Computed values

crystal & space group & theory & remark & heat of formation [eV/atom] \\
\hline
AlB₄N₅ & I4̄ & DFT (r2SCAN) & - & -1.24 \\
ZrVNi₂Si₄ & P4mm & BLYP & doubtful: it includes the strain energy of another functional's geometry & -0.30 \\